Simulation summary

Pt impurity at the W site of the WSi2(110)/Si(001) heterointerface, 0.56×10¹⁴ cm⁻² | r2SCAN (remark: another sort of site lies lower; an idealized interface; this method failed its lab check) | segregation energy (from the interior of WSi2) -2.66 eV | shift of the electron barrier (doped less clean) 0.03 eV
Mo in place of Ni at the interface of NiGe(001) on Ge(001), 1.03×10¹⁴ per cm² | r2SCAN (remark: the contact is strongly strained; an idealized interface; this method failed its lab check) | segregation energy (from the interior of NiGe) -0.62 eV
Sn_Al or Sn_Ga at the Al0.25Ga0.75N/GaN(0001) interface, 2.85×10¹⁴ cm⁻² | r2SCAN | segregation energy (from the interior of GaN) 0.03 eV | segregation energy (from the interior of Al0.25Ga0.75N) -0.06 eV | partition energy (inside Al0.25Ga0.75N less inside GaN) 0.09 eV
B_Ga or B_In at the In0.5Ga0.5As/InP(001) interface, 1.43×10¹⁴ cm⁻² | HSE06 | segregation energy (from the interior of InP) -0.11 eV | segregation energy (from the interior of In0.5Ga0.5As) -0.13 eV | partition energy (inside In0.5Ga0.5As less inside InP) 0.02 eV | shift of the band offsets (In0.5Ga0.5As less InP) 0.00 eV
interfacial As_Ge or As_Si defect in the Si0.75Ge0.25/Si(001) heterostructure, 1.69×10¹⁴ cm⁻² | HSE06 (remark: the alloy is an ordered stand-in) | segregation energy (from the interior of Si) -0.01 eV | segregation energy (from the interior of Si0.75Ge0.25) 0.02 eV | partition energy (inside Si0.75Ge0.25 less inside Si) -0.03 eV
In in place of Ge or Si at the interface of Si0.5Ge0.5 on Si(111), 0.65×10¹⁴ per cm² | r2SCAN (remark: the alloy is an ordered stand-in) | segregation energy (from the interior of Si) -0.18 eV | segregation energy (from the interior of Si0.5Ge0.5) 0.06 eV
substitutional Sb on the Si site at the Y3Si5(0001)/Si(111) interface, 1.3×10¹⁴ cm⁻² | HSE06 (remark: a lone dopant may differ; an idealized interface; the same calculation in r2SCAN failed its lab check) | segregation energy (from the interior of Si) -0.79 eV | segregation energy (from the interior of Y3Si5) 0.57 eV | partition energy (inside Y3Si5 less inside Si) -1.37 eV | shift of the electron barrier (doped less clean) -0.13 eV
NiSi2(110) contact to Si(110) with arsenic substituted for silicon at the interface, 0.8×10¹⁴ cm⁻² | r2SCAN (remark: a nearly equal site gives another shift; an idealized interface; this method failed its lab check) | segregation energy (from the interior of Si) -0.50 eV | segregation energy (from the interior of NiSi2) -0.85 eV | shift of the electron barrier (doped less clean) -0.14 eV
In_Ge or In_Si at the Si0.5Ge0.5/Ge(001) heterointerface, 0.78×10¹⁴ cm⁻² | r2SCAN (remark: the alloy is an ordered stand-in) | segregation energy (from the interior of Ge) 0.03 eV | segregation energy (from the interior of Si0.5Ge0.5) -0.15 eV
Sn_Si at the C54-TiSi2(311)/Si(111) interface, 0.43×10¹⁴ cm⁻² | r2SCAN (remark: the contact is strongly strained; an idealized interface; this method failed its lab check) | segregation energy (from the interior of Si) -0.49 eV | segregation energy (from the interior of C54-TiSi2) -0.84 eV
germanium impurity on the gallium site at the Al(001)/GaAs(001) interface, arsenic-terminated, 1.56×10¹⁴ cm⁻² | HSE06 (remark: the reference site may not be converged; an idealized interface; the same calculation in r2SCAN failed its lab check on Si and Ge) | segregation energy (from the interior of GaAs) -0.70 eV
NiSi(001) contact to Si(001) with tin substituted for silicon at the interface, 0.56×10¹⁴ cm⁻² | r2SCAN (remark: the contact is strongly strained; an idealized interface; this method failed its lab check) | segregation energy (from the interior of Si) -0.68 eV | segregation energy (from the interior of NiSi) -1.17 eV
Al_Si substitutional defect at the interface of beta-Si3N4 on Si(111), 1.95×10¹⁴ cm⁻² | HSE06 (remark: an idealized interface; this method failed its lab check) | segregation energy (from the interior of Si) -1.10 eV
In in place of Ge or Si at the interface of Si on Si0.75Ge0.25(001), 1.66×10¹⁴ per cm² | r2SCAN (remark: the alloy is an ordered stand-in) | segregation energy (from the interior of Si0.75Ge0.25) -0.03 eV | segregation energy (from the interior of Si) -0.16 eV | partition energy (inside Si less inside Si0.75Ge0.25) 0.13 eV
substitutional S on the Si site at the TiSi(101)/Si(001) interface, 1.69×10¹⁴ cm⁻² | HSE06 (remark: a nearly equal site gives another shift; a lone dopant may differ; an idealized interface; the same calculation in r2SCAN failed its lab check) | segregation energy (from the interior of Si) -1.95 eV | segregation energy (from the interior of TiSi) -0.38 eV | partition energy (inside TiSi less inside Si) -1.57 eV | shift of the electron barrier (doped less clean) 0.00 eV
substitutional Te on the Si site at the PtSi(110)/Si(111) interface, 1.3×10¹⁴ cm⁻² | HSE06 (remark: an idealized interface; the same calculation in r2SCAN failed its lab check) | segregation energy (from the interior of Si) -2.18 eV | segregation energy (from the interior of PtSi) -2.40 eV | partition energy (inside PtSi less inside Si) 0.22 eV | shift of the electron barrier (doped less clean) -0.06 eV
N in place of Si at the interface of SiO2 on Si(001), abrupt model, 1.69×10¹⁴ per cm² | HSE06 (remark: another sort of site lies lower; a lone dopant may differ; an idealized interface; this method failed its lab check) | segregation energy (from the interior of Si) -1.06 eV | potential step from the dopant (rise of SiO2's bands against Si's) -0.09 eV
iron in an interstitial site at the Si(110)/SiO2 interface, graded-interface model, 1.59×10¹⁴ cm⁻² | r2SCAN (remark: an idealized interface; this method failed its lab check) | segregation energy (from the interior of Si) 0.02 eV | potential step from the dopant (rise of SiO2's bands against Si's) 0.00 eV